formula; symmetry; theory; remark; B/G ratio; compressional wave velocity [km s⁻¹]; S-wave velocity VS [km s⁻¹]; mean acoustic wave velocity [km s⁻¹]; ΘD [K]; glass limit of κ_lat [W/(m·K)]; expt.
LiBaGdO3; #63; r²SCAN; -; 2.25; 4.85; 2.56; 2.87; 346; 0.91; -
NpSi; #63; r²SCAN; metallic, and in good metals electrons carry most of the heat; 1.42; 3.80; 2.29; 2.53; 267; 0.59; -
In4GeSe4; Pa-3; r2SCAN+rVV10; -; 1.99; 3.13; 1.72; 1.91; 189; 0.40; -
Fe5NiRh2; #139; r²SCAN; metallic, and in good metals electrons carry most of the heat; 2.23; 5.93; 3.14; 3.51; 450; 1.3; -
BaYCuCoO5; P4/nmm; r2SCAN+U; -; 2.05; 6.00; 3.26; 3.64; 466; 1.3; -
SrLaON; #160; r²SCAN; -; 1.94; 5.46; 3.02; 3.37; 381; 0.93; -
Rb4Ca3Br10; #139; r2SCAN+rVV10; -; 2.15; 3.15; 1.69; 1.89; 169; 0.33; -
Nb10Ge6N; P-31m; r²SCAN; metallic, and in good metals electrons carry most of the heat; 1.94; 6.27; 3.47; 3.86; 457; 1.2; -
double perovskite Sr2MnMoO6; #14; r2SCAN+U; -; 2.16; 6.35; 3.40; 3.80; 483; 1.3; -
Sr4Au9In13; P-6m2; r²SCAN; metallic, and in good metals electrons carry most of the heat; 3.27; 3.16; 1.47; 1.66; 171; 0.41; -
MnPt6In; Fm-3m; r²SCAN; metallic, and in good metals electrons carry most of the heat; 3.01; 4.22; 2.03; 2.28; 271; 0.74; -
Ca3Cr3(PO4)4; #2; r2SCAN+U; -; 1.93; 6.34; 3.51; 3.91; 498; 1.4; -
Ag2AsTeS4; #1; r2SCAN+rVV10; metallic, and in good metals electrons carry most of the heat; 3.36; 2.96; 1.37; 1.54; 157; 0.37; -
Y2ScGaO; #123; r²SCAN; metallic, and in good metals electrons carry most of the heat; 1.70; 5.66; 3.25; 3.61; 401; 0.94; -
Ni2RhSb6; #162; r²SCAN; metallic, and in good metals electrons carry most of the heat; 1.58; 4.82; 2.82; 3.13; 335; 0.75; -
Ni7Pt3; #25; r²SCAN; metallic, and in good metals electrons carry most of the heat; 2.51; 5.00; 2.55; 2.86; 370; 1.1; -
Ba6Pt2Cu; #12; r2SCAN+rVV10; metallic, and in good metals electrons carry most of the heat; 2.16; 2.01; 1.08; 1.20; 101; 0.18; -
Sc2Pd3; Cmcm; r²SCAN; metallic, and in good metals electrons carry most of the heat; 4.40; 4.55; 1.90; 2.15; 248; 0.70; -
Fe6CN2; #12; r²SCAN; metallic, and in good metals electrons carry most of the heat; 1.79; 6.39; 3.62; 4.02; 556; 1.6; -
C6H8N10; #14; r2SCAN+rVV10; -; 1.66; 4.54; 2.63; 2.91; 411; 1.2; -
KAuS; #63; r2SCAN+rVV10; -; 2.11; 2.53; 1.36; 1.52; 153; 0.33; -
BiCr3(BO3)4; #155; r2SCAN+U; -; 2.38; 7.64; 3.96; 4.43; 615; 1.9; -
GdB6; #221; r²SCAN; metallic, and in good metals electrons carry most of the heat; 1.74; 7.69; 4.39; 4.88; 677; 2.0; Debye temperature = 745 K
Hf3NiIr2ZnAl2; #38; r²SCAN; metallic, and in good metals electrons carry most of the heat; 2.79; 4.52; 2.23; 2.50; 293; 0.78; -
Sc3Ag2In; P4/mmm; r²SCAN; metallic, and in good metals electrons carry most of the heat; 2.28; 4.62; 2.43; 2.72; 294; 0.70; -
La4CoCl5; #12; r2SCAN+rVV10; -; 1.84; 3.29; 1.85; 2.06; 208; 0.45; -
BaSi(AsO4)2; #12; r²SCAN; -; 1.44; 5.65; 3.40; 3.76; 471; 1.2; -
NaTiVS4; #8; r²SCAN; -; 1.88; 5.03; 2.81; 3.12; 341; 0.80; -
Ni5Si; #65; r²SCAN; metallic, and in good metals electrons carry most of the heat; 2.31; 6.49; 3.40; 3.80; 518; 1.5; -
CrSbS3; P21/m; r2SCAN+rVV10; -; 1.84; 3.98; 2.23; 2.49; 267; 0.61; -
RuPdAl2; #123; r²SCAN; metallic, and in good metals electrons carry most of the heat; 1.85; 6.49; 3.64; 4.05; 505; 1.3; -
P-phase Cu2MoS4; -; r2SCAN+rVV10; -; 1.56; 3.79; 2.23; 2.47; 266; 0.60; -